The (210) face of ordered InSb₀.₂₅As₀.₇₅ [P4̄3m] was studied in r²SCAN+rVV10, where its surface energy equals 0.82 J/m2.

Within HSE06, Cs3Sc3PaSe8 [R-3m] is found to have a computed least direct gap of 1.64 eV.

Within r²SCAN+rVV10 with HSE06 band edges, Te on the Zn site in ordered Mg₀.₅Zn₀.₅Te [P4̄m2] (remark: further charges may be stable) is found to have an emission width at 300 K (hole capture at charge -2) of 0.31 eV.

Within r2SCAN, the strontium nitride Sr₃N₂ [R3̄c] is found to have an energy above hull of 37 meV/atom, a cohesive energy of 3.64 eV/atom and a density of 4.29 g/cm³.

the C15 HfMo₂(100)/orthorhombic TiP₂S₆(100) interface was studied in r²SCAN+rVV10 (remark: this method failed a lab check: work of separation), where its work of separation equals 3.96 J/m².

Within HSE06, the (100) face of Ca₂P₂Se₆ [P2₁/c] (outermost layer Se, subsurface Se and Ca, from the bulk band edges) is found to have a surface ionization energy of 6.25 eV.

Within r2SCAN, the lead neodymium aluminum oxide Pb₂NdAl₃O₈ [Pn3̄m] is found to have an electron Frohlich coupling of 3.50, an electron polaron binding of 159 meV, a hole Frohlich coupling of 6.32 and a mean longitudinal polar phonon of 43 meV.

The (001) face of thallium manganese chloride TlMnCl₃ [Pnma] (7.2-Å-thick slab) was studied in HSE06, where its surface ionization energy equals 6.83 eV.